[DFT (r2SCAN)] monoclinic Ba6RhPdAg2 (P2_1/c, monoclinic): ρλ product along the least favorable axis = 53.1 ×10⁻¹⁶ Ω m²
[DFT (r2SCAN)] tetragonal SrPdAuSn2 (P4/nmm, tetragonal): electric field gradient (EFG) Vzz at strontium nuclei = 1.04 ×10²¹ V/m², EFG asymmetry parameter η at the Sr site = 0.00, magnitude of the Sr quadrupole coupling constant = 7.69 MHz, highest nuclear quadrupole resonance frequency of strontium = 1.28 MHz, electric field gradient (EFG) Vzz at palladium nuclei = -0.73 ×10²¹ V/m², EFG asymmetry parameter η at the Pd site = 0.00